Computed values

With PET-OMAD-S (machine-learned potential), we obtain for L-FMg2N a conventional cell volume of 176.0 Å³ and a number of formula units Z of 4.
With SevenNet-0 (machine-learned potential), we obtain for BiCs2K2SbZn (R3m) a cell volume (hexagonal axes, 21 atoms) of 1084 Å³ and a volume per atom of 51.63 Å³.
With PBE+U, we obtain for cubic perovskite yttrium orthoaluminate a unit cell volume of 51.19 Å³, a number of atoms in the cell of 5 and a volume per atom of 10.24 Å³.
Calculations on Hg2In2MgSr (P-3m1) with r2SCAN+SOC yield a volume of the conventional unit cell (Z = 1) of 155.3 Å³.